First-principles data

1. Al₂Sr₃Ge₂ (Immm, No. 71): r²SCAN volume per atom 28 Å^3/atom